DFT results

Within r2SCAN, La2MgO6Pd in P2_1/c is found to have a highest polar longitudinal optical phonon frequency of 671 1/cm.

Within r²SCAN+U and HSE06, FeCrF6 in R-3 is found to have a highest polar longitudinal optical phonon frequency of 692 1/cm.

GaO6Sr2Ta in I4/m was studied in r2SCAN, where its highest polar longitudinal optical phonon frequency equals 754 1/cm.

BaGa2O8Si2 in C2/c was studied in r2SCAN, where its highest polar longitudinal optical phonon frequency equals 1100 1/cm.

Ba4Bi3KO in I4/mcm was studied in r²SCAN and r²SCAN+rVV10, where its highest polar longitudinal optical phonon frequency equals 320 1/cm.

Within r2SCAN, MgNb2S4 in Pnnm is found to have a highest polar longitudinal optical phonon frequency of 437 1/cm.

BaGeTe2 in C2/c was studied in r²SCAN and r²SCAN+rVV10, where its highest polar longitudinal optical phonon frequency equals 177 1/cm.

ilmenite-type MgO3Sn in R-3 was studied in r2SCAN, where its highest polar longitudinal optical phonon frequency equals 693 1/cm.

S3SnSr in Pnma was studied in r2SCAN, where its highest polar longitudinal optical phonon frequency equals 343 1/cm.

NiMnIn2O6 in P21/c was studied in r²SCAN+U and PBEsol+U, where its highest polar longitudinal optical phonon frequency equals 677 1/cm.

Within r2SCAN, orthorhombic LaLuO3 is found to have a highest polar longitudinal optical phonon frequency of 599 1/cm.

Within r2SCAN, BaCaN4Ti2 in P4mm is found to have a highest polar longitudinal optical phonon frequency of 862 1/cm.

Cl2HgO2Pb2 in C2/m was studied in r²SCAN and r²SCAN+rVV10, where its highest polar longitudinal optical phonon frequency equals 604 1/cm.

CuSCN in P63mc was studied in r2SCAN, where its highest polar longitudinal optical phonon frequency equals 2206 1/cm.

Within r²SCAN and r²SCAN+rVV10, Br4InK in Pnna is found to have a highest polar longitudinal optical phonon frequency of 252 1/cm.

Au2GeS4Sr in I222 was studied in r²SCAN and r²SCAN+rVV10, where its highest polar longitudinal optical phonon frequency equals 388 1/cm.

Within r²SCAN and HSE06, CrKS2 in R-3m is found to have a highest polar longitudinal optical phonon frequency of 356 1/cm.